When CrSn7O16 (R-3) is calculated with harmonic phonons (r²SCAN, with PBEsol+U's Born charges), the upper bound over lower bound of the lowest forbidden phonon frequency range (DFT-r2SCAN, 1 if there is none) is 1, the r2SCAN ZPE is 71.1 meV atom⁻¹, the phonon entropy at 298 K calculated with r2SCAN is 420 J/(mol K) and the harmonic heat capacity at 298 K by r2SCAN is 444 J/(mol K).
When TiIrPtAu (Pmmm) (on the lattice of TiIrPtNi) is calculated with PBEsol+DMFT, the Sommerfeld constant is 2.608 mJ/(mol K²).
When MgAl2B6 (R-3m, #166) is calculated with r²SCAN, the linear CTE α_avg (300 K) is 8.295 10⁻⁶/K, the Grüneisen parameter at room temperature is 1.559, the Cp(300 K) is 139.77 J/(mol K) and the standard entropy at 298.15 K is 97.02 J/(mol K).
We ran r²SCAN on TlAlF4 (C2/c) and found that its constant-volume heat capacity at 50 K is 34.8 J/(mol K), its constant-volume heat capacity at 100 K is 63.6 J/(mol K), its constant-volume heat capacity at 200 K is 102.6 J/(mol K), its constant-volume heat capacity at 298 K is 122.4 J/(mol K), its constant-volume heat capacity at 600 K is 141.6 J/(mol K) and its constant-volume heat capacity at 1000 K is 146.4 J/(mol K).
We ran r²SCAN on Zr2MnIr (P4/mmm, #123) and found that its energy above hull (E_hull) is 131 meV atom⁻¹, its cohesive energy of the solid is 5.92 eV per atom, its density of states at the Fermi level is 0.64 per eV per atom, its unrenormalised electronic heat capacity coefficient is 6.04 mJ/(mol K²), its calculated density is 9.83 g/cc and its formation energy with SOC is -0.479 eV per atom.
When Sr6NiAu2 (R-3, #148) is calculated with r²SCAN, the energy above hull (E_hull) is 87 meV atom⁻¹, the cohesive energy of the solid is 2.80 eV per atom, the density of states at the Fermi level is 0.59 per eV per atom, the unrenormalised electronic heat capacity coefficient is 12.51 mJ/(mol K²), the calculated density is 4.48 g/cc and the formation energy with SOC is -0.320 eV per atom.
We ran PBEsol+DMFT on TaRhRu2 (I-4m2, #119) (on the lattice of TaRhCu2) and found that its Sommerfeld constant is 8.952 mJ/(mol K²).
When BaCdSbF (P4/nmm, #129) is calculated with r²SCAN+rVV10, the vibrational entropy at 50 K is 27.6 J/(mol K), the vibrational entropy at 100 K is 70.0 J/(mol K), the vibrational entropy at 200 K is 128.8 J/(mol K), the vibrational entropy at 298 K is 166.4 J/(mol K), the vibrational entropy at 600 K is 234.8 J/(mol K) and the vibrational entropy at 1000 K is 285.6 J/(mol K).